compound; space group; system; theory; median free path (heat carriers) [nm]; median speed (heat carriers) [km/s]; median lifetime (heat carriers) [ps]
tetragonal CeVO₄; I4₁/amd; at T = 300 K; r2SCAN+U; 35; 3.3; 10
GdOCl; P4/nmm; at 300 K; r²SCAN; 10; 2.5; 4.7
monoclinic Ca₂B₂O₅; P2₁/c; at T = 600 K; r²SCAN; 8.5; 3.2; 2.5
BaGe2As2; P42mc; at 600 K; r2SCAN+rVV10; 28; 2.2; 12